According to PET-OMAD-S (machine-learned potential), the zirconium platinum silicide ZrPt2Si2 (space group I4/mmm) has a lowest zone-center optical phonon frequency (negative if imaginary) of 67.91 cm-1.
At the PET-OMAD-S (machine-learned potential) level, Al3AsSb2 (space group P3m1) shows a lowest zone-center optical phonon frequency (negative if imaginary) of 44.66 cm-1, an average lattice thermal conductivity at 300 K of 27.03 W/(m·K), a lattice contribution to the thermal conductivity normal to the c axis at 300 K of 28.52 W/(m·K), a c-axis phonon thermal conductivity κph at T = 300 K of 24.06 W/(m·K) and an orientation-averaged phonon thermal conductivity at 300 K for isotopically pure material of 27.42 W/(m·K).
At the PET-OMat-S (machine-learned potential) level, TiZrVC2 (space group R3m) shows a lowest zone-center optical phonon frequency (negative if imaginary) of 142.2 cm-1.
According to PET-OMat-S+D3(BJ) (machine-learned potential), ordered W0.5Mo0.5S2 (space group P-6m2) (+1.5% (0001) biaxial strain) has a lowest zone-center optical phonon frequency (negative if imaginary) of 25.60 cm-1.
At the GGA-PBE level, hcp Re (pressurized to 6 GPa) shows a lowest zone-center optical phonon frequency (negative if imaginary) of 99.03 cm-1.
At the GGA-PBEsol level, BInN2 (space group I-42d) shows a lowest zone-center optical phonon frequency (negative if imaginary) of 180.0 cm-1, a mean clamped-ion dielectric constant of 7.061, an average lattice thermal conductivity at 300 K of 26.86 W/(m·K), a lattice contribution to the thermal conductivity normal to the c axis at 300 K of 29.63 W/(m·K), an orientation-averaged phonon thermal conductivity at 300 K for isotopically pure material of 27.13 W/(m·K) and a static refractive index n(0) averaged over directions of 2.657.
At the PET-OMat-S (machine-learned potential) level, wurtzite InN (uniaxially strained by -0.75% along [1-100]) shows a lowest zone-center optical phonon frequency (negative if imaginary) of 87.60 cm-1.
At the GGA-PBE level, hexagonal close-packed Zr (pressurized to 1.5 GPa) shows a lowest zone-center optical phonon frequency (negative if imaginary) of 70.69 cm-1.
According to MACE-MPA-0 (machine-learned potential), Hf2CO (space group R-3m) has a lowest zone-center optical phonon frequency (negative if imaginary) of 95.33 cm-1.
At the GFN1-xTB (tight binding) level, SiC (space group P-6m2) shows a lowest zone-center optical phonon frequency (negative if imaginary) of 13.27 cm-1.
According to GGA-PBEsol, InB3P4 (space group P-4m2) has a lowest zone-center optical phonon frequency (negative if imaginary) of 67.72 cm-1.
According to GGA-PBEsol, B6P (space group R-3m) (+1.2% biaxial strain in the (0001) plane) has a lowest zone-center optical phonon frequency (negative if imaginary) of 322.3 cm-1, an average lattice thermal conductivity at 300 K of 178.1 W/(m·K), a lattice contribution to the thermal conductivity normal to the c axis at 300 K of 185.0 W/(m·K), a c-axis phonon thermal conductivity κph at T = 300 K of 164.2 W/(m·K) and an orientation-averaged phonon thermal conductivity at 300 K for isotopically pure material of 198.8 W/(m·K). In experiments on unstrained B6P (R-3m), the thermal conductivity is 0.38 W/(cm K), or 38 W/(m K) (polycrystal, 298 K, impure oligocrystalline sample). In experiments on unstrained B6P (boron carbide type, R-3m), the thermal conductivity is 38 W/(m K) (polycrystal, 300 K).
At the PET-OMAD-S (machine-learned potential) level, Sc2AlC2 (space group I4/mmm) shows a lowest zone-center optical phonon frequency (negative if imaginary) of 186.5 cm-1.
According to SevenNet-l3i5 (machine-learned potential), HfNbCN (space group P3m1) has a lowest zone-center optical phonon frequency (negative if imaginary) of 152.6 cm-1.
According to MEAM (force field), B1 NbC (+0.8% (111) biaxial strain) has a lowest zone-center optical phonon frequency (negative if imaginary) of 522.5 cm-1.
According to MACE-MPA-0 (machine-learned potential), the molybdenum titanium nitride MoTiN2 (space group P-6m2) has a lowest zone-center optical phonon frequency (negative if imaginary) of 73.41 cm-1.